Computed values

Crystal, Space group, Method, Result
orthorhombic Al3OF7, #31, DFT (r2SCAN), volume of the conventional unit cell 208.3 Å³; number of atoms in the cell 22
rhombohedral Cd5S4Te, #160, DFT (PBE), "unit cell volume (hexagonal axes, 30 atoms) 848.9 Å³"
tetragonal Cd2SnSiAs4, #82, hybrid DFT (HSE06), cell volume 418.2 Å³; number of atoms in the cell 16
ZrFeNiPd3, R3m, DFT (PBEsol), volume of the conventional unit cell (hexagonal axes) 269.2 Å³; number of formula units Z 3
anosovite-type Ta3N5, -, r2SCANh, unit cell volume 407.0 Å³; number of atoms in the cell 32; volume per atom 12.72 Å³
tetragonal Ti4FeCo3, #123, DFT (PBEsol), conventional cell volume 100.8 Å³; number of formula units Z 1
alpha-Cs3Sb2Cl9, P321, r2SCAN+D3, unit cell volume (14 atoms) 456.7 Å³; volume per atom 32.62 Å³
hexagonal HoHg2, #191, DFT (PBE), cell volume V 72.24 Å³; number of atoms in the cell 3
triclinic IrZn7Ge8As12P4, #1, HSEsol, unit cell volume 683.5 Å³; number of formula units Z 1
tetragonal Au2ZnSnTe4, #82, DFT (r2SCAN), unit-cell volume 503.9 Å³; number of atoms in the cell 16; volume per atom 31.49 Å³
tetragonal MgSnO2, #99, PBE+D3(BJ), volume of the conventional unit cell 68.19 Å³; number of formula units Z 1
rhombohedral CsRbK2BeAs2, #160, HISS, cell volume (hexagonal axes) 800.1 Å³; number of formula units Z 3
triclinic C30H24CuN6O10S2, #2, r2SCAN+rVV10, cell volume 746.1 Å³; number of formula units Z 1
monoclinic Ba2UNpS6, #14, r2SCAN+rVV10, conventional cell volume 557.6 Å³; number of atoms in the cell 20
monoclinic CoCdSb2S2, #6, DFT (LDA), unit cell volume (Z = 1) 119.1 Å³; volume per atom 19.85 Å³
orthorhombic Ta3Be2Si, #70, DFT (r2SCAN), unit-cell volume 1308 Å³; number of atoms in the cell 96
Li2MnTe2, P-42m, DFT (r2SCAN), unit cell volume 263.8 Å³; number of atoms in the cell 10
monoclinic Lu12Zr10O34(BO4)(PO4), #8, DFT (r2SCAN), conventional cell volume 1975 Å³; number of formula units Z 2
triclinic VAs2O6, #1, r2SCAN+U, cell volume V (27 atoms) 274.9 Å³
CaCu5-type LaCo5, -, DFT (PBE), unit cell volume 86.90 Å³; number of formula units Z 1
tetragonal MgMn2S4, #141, DFT (r2SCAN), unit-cell volume 539.6 Å³; number of atoms in the cell 28; volume per atom 19.27 Å³
trigonal Bi4Sb2Se3, #164, r2SCAN+D4, conventional cell volume 273.0 Å³; number of atoms in the cell 9
tetragonal NiInGe, #142, DFT (r2SCAN), unit cell volume 797.8 Å³; number of atoms in the cell 48
Ti2W5Fe6, R-3m, DFT (r2SCAN), "unit cell volume (hexagonal axes, 39 atoms) 536.2 Å³; volume per atom 13.75 Å³"
NbIrPb, F-43m, DFT (PBEsol), unit cell volume 243.9 Å³; number of atoms in the cell 12
monoclinic Y2PtO5, #14, DFT (r2SCAN), unit cell volume 404.2 Å³; number of formula units Z 4; volume per atom 12.63 Å³
monoclinic Mn2Sc2Se5, #8, r2SCAN+rVV10, volume of the unit cell 2371 Å³; number of formula units Z 12; volume per atom 21.95 Å³
CoGe, Pnma, DFT (r2SCAN), unit cell volume (Z = 4) 102.6 Å³
hexagonal W4Pt2C3, #194, DFT (r2SCAN), cell volume V 219.4 Å³; number of formula units Z 2
tetragonal IrO3(NO2)2, #136, r2SCAN+rVV10, cell volume V (Z = 2) 284.6 Å³; volume per atom 14.23 Å³
L12 Fe3Ni, Pm-3m, PET-OMat-S (machine-learned potential), unit-cell volume (4 atoms) 41.78 Å³
rhombohedral MnNiF6, #148, MACE-MPA-0 (machine-learned potential), "unit-cell volume (hexagonal axes, 24 atoms) 293.5 Å³; volume per atom 12.23 Å³"